Simulation summary

| compound | space group | system | method | lattice constant a [Å] | mass per unit volume [g/cm3] | mean nearest-neighbor separation [Å] | minimum first-shell distance around Te [Å] | distance from tellurium to the furthest atom in its first coordination sphere [Å] | ΔV/V_0 [%] | experiment |
|---|---|---|---|---|---|---|---|---|---|---|
| rock-salt SrTe | Fm-3m | at 2 GPa | DFT (PBEsol) | 6.491 | 5.228 | 3.245 | 3.245 | 3.245 | -4.877 | SrTe (NaCl type, Fm-3m) at ambient pressure: a = 6.66 Å (298 K); SrTe (rock-salt, Fm-3m) at ambient pressure: density 4.83 g/cm³ |